FeNb₂S₆ (Cm), +1.6% [010] uniaxial strain, lateral dimensions fixed by rVV10 -> theoretical smallest valence-to-conduction band gap at the same k-point 1.105 eV